Crystal & Symmetry & Case & Functional & Remark & Result \\
\hline
Ba6AgTe2I3 & C2/m & - & r2SCAN+rVV10 & - & shortest Ag–Ba bond length 3.31 Å; shortest Ba–Te bond length 3.44 Å; shortest Ba–I bond length 3.58 Å \\
ScInSn$_{2}$ intermetallic & P4/mmm & - & DFT (r2SCAN) & - & mean net atomic charge of Sc from Bader analysis 1.42 e; mean net atomic charge of In from Bader analysis -0.02 e; mean net atomic charge of Sn from Bader analysis -0.70 e \\
zinc-blende InP & F-43m & self-trapped hole & r2SCAN+rVV10 & no self-trapped carrier was found & self-trapping energy 0.00 eV \\
Au7Sn3 & C2/m & - & DFT (r2SCAN) & - & mean net atomic charge of Au from Bader analysis -0.36 e; mean net atomic charge of Sn from Bader analysis 0.84 e \\
AgSbF$_{6}$(100) (Ia-3) with a SnO$_{2}$(100) (P4$_{2}$/mnm) overlayer & - & - & r2SCAN+rVV10 & - & work per unit area to separate the interface into two free surfaces 0.425 J/m2; minimum atom–atom distance between film and substrate 2.13 Å; interfacial dipole energy -0.184 eV \\
FeCoSi2 & R3 & (0001) surface & DFT (r2SCAN) & - & surface formation energy 2.2 J/m2 \\
MgTaIrZn intermetallic & F-43m & - & hybrid DFT (HSE06) & - & computed energy band gap 0.3 eV \\
Cs$_{2}$SrMgAs$_{2}$ (cesium strontium magnesium arsenide) & P-4m2 & - & r2SCAN+rVV10 & - & E$_{f}$ -0.9 eV atom⁻¹ \\
CsKSeF$_{6}$ & P312 & - & DFT (r2SCAN) & without LO-TO splitting & top zone-centre optical mode 523 cm^-1 \\
V12Si3P & Pmmm & - & DFT (r2SCAN) & - & electric field gradient (EFG) V$_{zz}$ at phosphorus nuclei -0.31 ×10²¹ V/m²; (V$_{xx}$ − V$_{yy}$)/V$_{zz}$ at the P site 0.38 \\
Ca$_{4}$P$_{2}$Se & Pnma & - & DFT (r2SCAN) & - & cell volume per atom 26 Å³ per atom \\
KSi & P-43n & at 300 K & DFT (r2SCAN) & - & phonon frequency at 50% of cumulative κ$_{lat}$ (grain size 100 nm) 29 cm^-1; phonon frequency at 90% of cumulative κ$_{lat}$ (grain size 100 nm) 65 cm^-1 \\
Cd6SeTe5 & Pmm2 & - & DFT (r2SCAN) & - & wavenumber of the lowest-lying optical phonon at the Brillouin zone centre (negative if imaginary) 25.96 cm^-1; mean κ$_{lat}$ (T = 300 K) 4.220 W/(m K); isotopically pure lattice thermal conductivity κ$_{pure}$ at 300 K, averaged over x, y and z 4.268 W/(m K) \\
LiIrSe2 & R-3m & - & revPBE0 & - & computed energy band gap 2.5 eV \\
ZrAuZnSn intermetallic & Pmmm & - & DFT (r2SCAN) & - & volume-specific absorption cross-section σ$_{abs}$/V of a small sphere in H₂O (400–700 nm) 12 μm²/μm³; volume-specific absorption cross-section σ$_{abs}$/V of a small sphere in H₂O (700–1350 nm) 6.2 μm²/μm³ \\
In$_{2}$ZrC (indium zirconium carbide) & P6$_{3}$/mmc & - & DFT (LDA) & - & cell volume per atom 18 Å³ per atom \\
Ta3MnFe8 & R3m & - & DFT (r2SCAN) & - & magnitude of the Mn spin magnetic moment with spin-orbit coupling 3.63 Bohr magnetons; magnitude of the Fe spin magnetic moment with spin-orbit coupling 2.43 Bohr magnetons; net spin moment with SOC 19.79 μB per formula unit \\
LuAsP$_{4}$ & P2$_{1}$/m & - & r2SCAN shifted to the HSE06 gap & - & principal refractive index at 589 nm (axis inclined 6° to c) 3.68; n$_{b}$(589 nm) 4.07; refractive index at 589 nm nearly normal to the bc plane 4.29 \\
Pm-3m NdZn(111) on R-3c InF3(0001) & - & - & r2SCAN+rVV10 & this method failed a lab check: work of separation & work per unit area to separate the interface into two free surfaces 2.87 J/m2 \\
LaWFe11 & Imm2 & - & DFT (r2SCAN) & - & magnitude of the La spin magnetic moment with spin-orbit coupling 0.30 Bohr magnetons; magnitude of the W spin magnetic moment with spin-orbit coupling 0.69 Bohr magnetons; net spin moment with SOC 26.53 μB per formula unit \\
CuAu$_{3}$Al intermetallic & C2/m & - & DFT (r2SCAN) & - & E$_{f}$ -0.2 eV atom⁻¹ \\
Ca$_{2}$TaVO$_{6}$ (calcium tantalum vanadium oxide) & P-1 & - & r2SCAN+U shifted to the HSE06 gap & - & direct absorption edge (α = 1 μm⁻¹) 2.88 eV; computed absorption edge offset above E$_{g}$ 0.16 eV; direct absorption edge (α = 10 μm⁻¹) 2.88 eV; direct absorption coefficient at 589 nm 0.00 per μm; ideal solar cell efficiency η (thickness L = 0.5 μm, direct absorption) 5.1 % \\
YAG (Y$_{3}$Al$_{5}$O$_{12}$) & Ia-3d & magnesium on the aluminum site (Mg$_{Al}$), at (0, 0, 0) on Wyckoff site 16a, growth optimized to form this defect & r2SCAN with HSE06 band edges & - & E$_{form}$ at the VBM (q = +1) 1.66 eV; E$_{form}$ at the VBM (q = 0) 1.88 eV; E$_{form}$ at the VBM (q = -1) 3.05 eV \\
Hf$_{3}$IrC$_{2}$ (hafnium iridium carbide) & P6$_{3}$/mmc & (0001)-oriented surface & DFT (r2SCAN) & - & surface formation energy 2.5 J/m2 \\